- Ni3Pd2(01-12) surface (R-3m), Pd termination above Ni: r²SCAN azimuthally averaged tensile surface stress 1.4 N/m
- C14H10N4S2 (P21/c): r2SCAN+rVV10 sulfur electric field gradient (Vzz) 17.7 ×10²¹ V/m², asymmetry parameter of the electric field gradient at S 0.78, magnitude of the S quadrupole coupling constant 29.7 MHz, frequency of the uppermost S NQR line 16.3 MHz
- W2C3 (P63/mmc), on the lattice of W2N3: HSE06+D3(BJ) theoretical electronic band gap 0.00 eV
- BiScTe3 (R3m): HSE06+D3 atomic volume 29.9 Å3/atom
- BiSnF5 (C2): r2SCAN+rVV10 atomic volume 15.0 Å3/atom
- Zr5Ti7O24 (Pc), Cu at an interstitial site: the study of a defect (r2SCAN, against HSE06's band edges) defect formation energy E_f (EF at midgap, most favorable chemical potentials) 1.24 eV, E_f(Cu_i) at EF = E_VBM + Eg/2 with μ_Cu at its elemental value 1.24 eV
- TiReS4 (P-3m1), at 1 GPa: HSE06 total magnetic moment per atom 0.15 μB/atom
- BaSrZn2In2 (P-3m1): r²SCAN heat of formation -0.43 eV per atom